Simulation summary

* F2 Ge2 Ho3 Li1 O8 [C2/c, No. 15], hydrogen interstitial, under the most favorable growth conditions for the defect: r2SCAN with HSE06 band edges E_form (E_F at midgap) 0.57 eV
* F6 Li1 Pd1 Rb1 [P312, No. 149]: r2SCAN shifted to the HSE06 gap photon energy at which the direct absorption coefficient reaches 1 μm⁻¹ 4.64 eV, calculated energy difference ΔE (absorption onset minus band gap) 0.04 eV, photon energy at which the direct absorption coefficient reaches 10 μm⁻¹ 4.75 eV, absorption coefficient at 589 nm from direct transitions 0.00 per μm, ideal solar conversion efficiency of a 0.5 micron thick PV cell without phonon-assisted absorption 0.0 %
* MgSn3N4 [I4/mmm]: WC calculated band gap 0.0 eV
* Na9FeMo6O24 [R-3]: r2SCAN+U effective density of states at the valence band edge at 300 K 7.9e+20 cm^-3, splitting between the top valence band and the next same-spin band 0.00 eV, energy offset to the valence-band maximum of the other spin channel 0.23 eV
* Au1 Pt4 Se8 [F-43m, No. 216]: DFT (r2SCAN) unscreened plasma energy of the conduction electrons 2.39 eV, ħω of the lowest plasmon 4.38 eV, energy width of the transparent range above the plasmon 0.00 eV, solar absorptance at zero transmittance 58 %, daylight transmittance of a 10 nm film 28 %, absorptive part ε_2 of the interband dielectric function averaged from 800 to 2500 nm 7.5
* SrCuAu4Al2 [R-3m]: DFT (r2SCAN) average Bader volume per Sr atom 19.6 Å^3, average Bader volume per Cu atom 10.8 Å^3, average Bader volume per Au atom 26.9 Å^3, average Bader volume per Al atom 8.6 Å^3
* I2 Rb1 Tl1 [R3m, No. 160]: PET-MAD-S 1.6 (machine-learned potential) E_form -1.4 eV/atom
* C20H16CoN6O10 [P-1, No. 2]: r2SCAN+rVV10 average spin moment m_s per Co site including the moments it induces 3 Bohr magnetons
* Ba1 F6 Zn1 [R-3m, No. 166]: r2SCAN shifted to the HSE06 gap n_∞ 2.10, electronic part of the relative permittivity (ε_el) 4.40, index of refraction at 589 nm 2.89, long-wavelength Δn 0.103, birefringence at a wavelength of 589 nm 0.335, photon energy at which the direct absorption coefficient reaches 1 μm⁻¹ 2.00 eV
* Ca3 In2 P4 [Pnnm, No. 58], p-type conduction: HSE06 with spin–orbit coupling max. power factor/τ (T = 300 K) 3.9 ×10¹⁰ W/(m K² s), max. power factor/τ (T = 600 K) 12 ×10¹⁰ W/(m K² s), max. power factor/τ (T = 900 K) 24 ×10¹⁰ W/(m K² s)
* Ni2 Pd1 S4 [Imma, No. 74]: r2SCAN+rVV10 modulus of elasticity in shear 44 GPa, elastic modulus 117 GPa
* olivine-type NaGdGeO4: a learned potential, harmonic, on a structure that the potential relaxed and DFT didn't minimum optical mode frequency at Γ from a machine-learning force field (MLFF, imaginary modes negative) 61 1/cm, highest Γ-point phonon frequency without LO-TO splitting (machine-learning potential) 840 1/cm, lowest cell-doubling zone-boundary phonon frequency (MLIP, imaginary modes shown as negative) 40 1/cm, MLIP minimum phonon frequency ω_min (negative if imaginary, otherwise 0) 0 1/cm, highest phonon frequency from a machine-learned interatomic potential 846 1/cm, ⟨ω_ph⟩ (ML potential) 345 1/cm
* Ca1 Ni4 Sn6 (001) surface [I-42m, No. 121], 9.4 Å thick: optB88-vdW (remark: doubtful: it includes the strain energy of another functional's geometry) surface energy 0.6 J m⁻²
* C2 Gd1 Ni1 [Amm2, No. 38]: DFT (r2SCAN) net magnetization 0.0 Bohr magnetons per atom
* C14H14B2N2O12Pt [P-1, No. 2]: r2SCAN+rVV10 distance to the convex hull 230 meV atom⁻¹, cohesive energy (E_coh) 5.19 eV/atom, calculated density 2.42 g/cm^3, E_form (SOC) -0.679 eV/atom
* SiO2 [C2221]: DFT (r2SCAN) (remark: signs depend on the cell's orientation) electronic part of the linear electro-optic coefficient r41 -0.15 pm/V, electronic part of the linear electro-optic coefficient r63 -0.15 pm/V, electronic part of the linear electro-optic coefficient r52 -0.15 pm/V
* Ti7Zn3 [C2/m]: DFT (r2SCAN) g(E_F) 0.70 per eV per atom
* Co1 Pd4 Pt4 [I4/mmm, No. 139]: DFT (r2SCAN) DOS(E_F) (with SOC) 1.01 per eV per atom
* Pb2ZnO3 [P-3m1]: DFT (LDA) frequency of the lowest Γ-point optical mode (negative values denote imaginary frequencies) 19.89 1/cm
* B2 Gd1 Os2 [Fddd, No. 70]: DFT-PBEsol electronic mean free path λ at T = 300 K weighted by contribution to the current 5.7 nm, transport spin polarization P (majority minus minority) -35 %
* B2 Ba1 Fe2 O7 [R32, No. 155], sulfur on the oxygen site (2-fold site), 1 of 28 replaced: r2SCAN+rVV10 (remark: not the ground state) substitution energy 1.7 eV
* Ag2 As1 Bi1 Na4 [Amm2, No. 38]: r2SCAN shifted to the HSE06 gap refractive index along the a axis at 589 nm 3.53, index of refraction for b-polarized light (589 nm) 3.56, n_c(589 nm) 5.21
* Ag2 Ba5 Ga1 [I4/mcm, No. 140]: DFT (r2SCAN) E_form -0.2 eV/atom
* Sc2ZrAg6 [C2/m]: DFT (r2SCAN) 3d orbital population per Sc atom (occupied states) 1.9, DOS-weighted average of E − E_F over occupied Sc 3d states -2.00 eV, 4d orbital population per Zr atom (occupied states) 3.2, DOS-weighted average of E − E_F over occupied Zr 4d states -2.34 eV, 4d orbital population per Ag atom (occupied states) 9.7, DOS-weighted average of E − E_F over occupied Ag 4d states -5.47 eV